Simulation summary

r2SCAN+D3(BJ)+SOC predicts that Cu3Ge in Pm-3m has a volume of the conventional unit cell of 48.33 Å³, a number of atoms in the cell of 4 and a volume per atom of 12.08 Å³.

r2SCAN meta-GGA gives Mo in Im-3m a volume of the conventional unit cell (2 atoms) of 31.37 Å³.

r2SCAN+rVV10 gives IrRuGa2 in Fm-3m a volume of the conventional unit cell (16 atoms) of 215.4 Å³.

HSE06 hybrid DFT predicts that CoPtNi2Al4 in I4mm has a volume of the conventional unit cell of 197.2 Å³ and a number of atoms in the cell of 16.

PET-OMat-S (machine-learned potential) gives BeSrBaAs2 in Cmc21 a volume of the conventional unit cell of 586.6 Å³ and a number of formula units Z of 4.

r2SCAN meta-GGA gives Li2Ta3N5 in C2/m a volume of the conventional unit cell (40 atoms) of 396.8 Å³.

HSE06 hybrid DFT predicts that Cu3Zr in P63/mmc has a volume of the conventional unit cell of 118.7 Å³ and a number of atoms in the cell of 8.

r2SCAN+U gives VHf7Cr8F48 in I4/mmm a volume of the conventional unit cell (Z = 2) of 2147 Å³.

r2SCAN meta-GGA predicts that AlGa2Be8Ag3O14 in P-3m1 has a volume of the conventional unit cell of 247.2 Å³, a number of formula units Z of 1 and a volume per atom of 8.830 Å³.

CHGNet 0.3.0 (machine-learned potential) gives wurtzite ZnS a volume of the conventional unit cell of 81.13 Å³ and a number of atoms in the cell of 4.

DFT-LDA gives GaAl2Bi3 in P3m1 a volume of the conventional unit cell of 371.1 Å³, a number of atoms in the cell of 12 and a volume per atom of 30.93 Å³.

r2SCAN+U predicts that Co5CuLi8KSi5O20 in Cc has a volume of the conventional unit cell (Z = 4) of 1758 Å³ and a volume per atom of 10.99 Å³.